Within r2SCAN, Pt5LaGe2 (space group Immm) is found to have a calculated Eg (with SOC) of 0.00 eV.
Al4CoGd2Ge2 (space group I4/mmm) was studied in r2SCAN, where its second-order elastic constant C11 equals 207 GPa, its second-order elastic constant C12 equals 52.1 GPa, its second-order elastic constant C13 equals 35.9 GPa, its second-order elastic constant C33 equals 210 GPa, its second-order elastic constant C44 equals 58.1 GPa and its second-order elastic constant C66 equals 80.5 GPa.
cryolite-type sodium hexafluoroscandate was studied in r2SCAN, where its phonon cut-off frequency ν_max equals 590 cm-1 and its zone-center wavenumber νLO of the highest longitudinal mode equals 590 cm-1.
Within r2SCAN, PtRuGd2 (space group P4/mmm) is found to have a Gd–Ru nearest-neighbor distance of 2.98 angstrom and a Gd–Pt nearest-neighbor distance of 3.03 angstrom.
RaAg6F12 (space group R-3m) was studied in HSE06, where its calculated minimum direct band gap equals 0.79 eV and its calculated Eg (with SOC) equals 0.72 eV.
a (110)-oriented ordered Hf0.2Ti0.8C surface (space group C2/m) (8.8 Å thick film) was studied in HISS, where its WF equals 4.05 eV.
Al4Cu2Rh (space group Cmmm) was studied in r2SCAN (remark: metallic, and in good metals electrons carry most of the heat), where its κel at room temperature from the Wiedemann–Franz relation equals 93 W/mK, its B/G equals 1.57, its compressional wave velocity equals 6.83 km s⁻¹, its speed of sound (transverse waves) equals 4.01 km s⁻¹, its Debye-averaged speed of sound equals 4.44 km s⁻¹, its Debye temp. equals 546 K and its theoretical minimum κL equals 1.4 W/mK.
a (10-11)-oriented In2Ti2N surface (space group R-3m) (terminated by a half-occupied layer of N over Ti) was studied in r2SCAN, where its Δz of surface N (positive away from the slab center) equals -0.37 angstrom.
Within r²SCAN+rVV10, YAgTeSe (space group Cmm2) is found to have an Ag root mean square displacement (1D RMSD) at 298 K of 0.169 angstrom, an Y root mean square displacement (1D RMSD) at 298 K of 0.103 angstrom, a Te root mean square displacement (1D RMSD) at 298 K of 0.109 angstrom and a Se root mean square displacement (1D RMSD) at 298 K of 0.110 angstrom.
Within r2SCAN, SnPd2Mg (space group P4/mmm) is found to have a reflectance at 450 nm of 37 %, a reflectance at 550 nm of 55 %, a reflectance at 633 nm of 70 % and a reflectance at 650 nm of 72 %.
Ir6RuNi (space group P4/mmm) was studied in r2SCAN, where its shear modulus equals 210 GPa, its Young's modulus equals 524 GPa, its Poisson ratio (ν) equals 0.25, its density equals 19.8 g/cc, its incompressibility K equals 344 GPa and its universal anisotropy index (5G_V/GR + KV/KR − 6) equals 0.20.
Within r²SCAN+rVV10, In2CdTe2Se2 (space group P1) is found to have a 4d orbital population per Cd atom (occupied states) of 10, an occupied Cd 4d band centre relative to the VBM of -8.20 eV, a 5s orbital population per In atom (occupied states) of 1.1, an occupied In 5s band centre relative to the VBM of -5.85 eV, a 5p orbital population per In atom (occupied states) of 1.7 and a 5s orbital population per Te atom (occupied states) of 1.8.
Co2VB4 (space group Immm) was studied in r2SCAN, where its E_form equals -0.51 eV atom⁻¹.
Within r2SCAN, GaZnSr4 (space group P-1) is found to have an E_form of -0.20 eV atom⁻¹.
Within r²SCAN+U+rVV10, V2Cs3Br9 (space group P63/mmc) (at T = 300 K) is found to have a grain-interior phonon thermal conductivity parallel to a at 100 nm grain size of 0.37 W/mK, a b-axis lattice thermal conductivity of a single 100 nm grain of 0.37 W/mK and an intragrain lattice thermal conductivity along c for a grain size of 100 nm of 0.39 W/mK.
InK6Te4Cl (space group P63mc) was studied in r²SCAN+rVV10, where its rms displacement of Cl along c at 298 K equals 0.156 angstrom and its square root of the mean-square displacement (MSD) of Cl along an axis normal to c at 298 K equals 0.162 angstrom.
RhAuCd2In2 (space group P4/mmm) (4 + 4 superlattice) was studied in PBEsol, where its mean density of states in a window of roughly ±0.4 eV centred on EF equals 0.425 states/eV per atom.
Within r²SCAN+rVV10, Bi3NdO4Br4 (space group Amm2) is found to have an E_form of -1.78 eV atom⁻¹.
InTi2Zr (space group P4/mmm) was studied in r2SCAN, where its Zr 4d partial density of states at the Fermi level per eV per Zr atom equals 0.84, its Ti 3d partial density of states at the Fermi level per eV per Ti atom equals 0.74, its In 5s partial density of states at the Fermi level per eV per In atom equals 0.005 and its In 5p partial density of states at the Fermi level per eV per In atom equals 0.23.
Within OFR2, Sc3In3Sn2GeAl3 (space group P-1) (remark: doubtful: it includes the strain energy of another functional's geometry) is found to have an E_form of -0.32 eV atom⁻¹.
Zn2Au4ScSr (space group R-3m) was studied in r2SCAN, where its calculated Eg (with SOC) equals 0.00 eV.
C24H32N4O6 (space group P-1) was studied in r²SCAN + spin-orbit coupling, where its valence-band spin splitting Δv equals 0.00 meV, its spin-splitting coefficient αVB equals 0.00 eV Å, its spin-splitting energy ΔE (CB) equals 0.00 meV and its CB spin-splitting coefficient α equals 0.00 eV Å.
Pt2RhLa (space group R-3m) was studied in r2SCAN, where its average atomic basin volume of lanthanum from Bader analysis equals 19.7 Å³, its average atomic basin volume of rhodium from Bader analysis equals 16.8 Å³ and its average atomic basin volume of platinum from Bader analysis equals 19.5 Å³.
Holes in the valence band of Hg(NO3)(OH) (mercury(II) hydroxide nitrate) (space group P21/c) was studied in r²SCAN + spin-orbit coupling (remark: The holes are so heavy that they may hop rather than move in bands, which the calculation assumes), where its Seebeck coefficient (1e+18 cm⁻³ doping, 600 K) equals 836 uV/K, its Seebeck coefficient (1e+19 cm⁻³ doping, 600 K) equals 638 uV/K, its Seebeck coefficient (1e+20 cm⁻³ doping, 600 K) equals 439 uV/K and its Seebeck coefficient (1e+21 cm⁻³ doping, 600 K) equals 243 uV/K.
Ir2CrMo (space group Pmm2) was studied in r2SCAN, where its shear modulus equals 158 GPa, its Young's modulus equals 399 GPa, its Poisson ratio (ν) equals 0.26, its density equals 15.6 g/cc, its incompressibility K equals 281 GPa and its universal anisotropy index (5G_V/GR + KV/KR − 6) equals 0.16.
Within r²SCAN+rVV10, BiAg5Cl12 (space group P-1) is found to have a calculated Eg (with SOC) of 0.15 eV.
Within r²SCAN+U and HSE06, VCa2O4 (space group P21/c) is found to have a vibrational frequency with the highest IR intensity of 667 cm-1, an integrated IR intensity (strongest peak) of 713 km/mol, a sum of infrared (IR) band intensities of 5782 km/mol and a highest polar longitudinal optical phonon frequency of 895 cm-1.
Fe2Cs3Cl9 (space group P-3m1) was studied in r²SCAN+U+rVV10, where its band gap pressure coefficient equals -9.3 meV/GPa, its calculated slope of Eg versus the natural logarithm of volume equals 0.20 eV, its logarithmic derivative of the magnetic moment with respect to volume equals 0.04 and its incompressibility K equals 21.2 GPa.
Within r2SCAN, SnLaRbBr6 (space group P312) (+2% equibiaxial strain in (11-20)) is found to have a lowest optical phonon frequency at Γ (imaginary shown as negative) of 14.48 cm-1, an average high-frequency dielectric constant of 3.139 and an isotropically averaged refractive index n(λ → ∞) of 1.772.
SnLa12Si6 (space group Im-3) was studied in r2SCAN, where its bulk modulus K equals 42 GPa.
Cd2Ge2AsP3 (space group C2) was studied in r2SCAN, where its static k value equals 14.0.
Within r²SCAN+U, Co4CaO8 (space group C2/m) is found to have a max. atomic-sphere spin moment ms of 0.38 μ_B.